First-principles data

| Formula | Space group | System | Functional | Remark | Effective mass of electrons [m_0] |
|---|---|---|---|---|---|
| C₁₀H₈N₂S | P-1, no. 2 | at 4.5 GPa | TM | - | 2.41 |
| Rb2NiSnF6 | Fm-3m | - | r²SCAN+U | - | 4.10 |
| scheelite VErO₄ | - | - | r²SCAN | - | 2.90 |
| K₂SrCuN₆O₁₂ | Fmmm, no. 69 | - | r²SCAN | - | 39.00 |
| CdTlBr₂F | P2₁/m, no. 11 | - | r²SCAN+rVV10 | - | 0.57 |
| InPbF₄ | P-1, no. 2 | - | r²SCAN | - | 0.94 |
| TiZrHfO₆ | P3m1, no. 156 | - | r²SCAN+rVV10 | doubtful | 2.70 |
| In2SnF4 | I4/mmm | - | MS0 | - | 0.31 |
| GaFeNd₃Se₇ | P6₃, no. 173 | - | r²SCAN | - | 5.60 |
| VBiO₄ | C2, no. 5 | - | r²SCAN | - | 1.40 |
| C6Br6 | P21/c | on the lattice of C6I6 | r²SCAN+D3(BJ) | - | 0.71 |
| SrCa5Se6 | C2/m | - | r²SCAN+rVV10 | - | 0.40 |
| VCe₂O₂Se₂ | C2/m, no. 12 | - | r²SCAN | - | 4.10 |
| Sn₂Ca₃S₇ | Pbam, no. 55 | - | r²SCAN | - | 0.23 |
| Cs3TlTe4 | Immm | - | r²SCAN+rVV10 | - | 0.36 |
| Hf₁₅BaO₃₁ | P1, no. 1 | - | r²SCAN | - | 6.70 |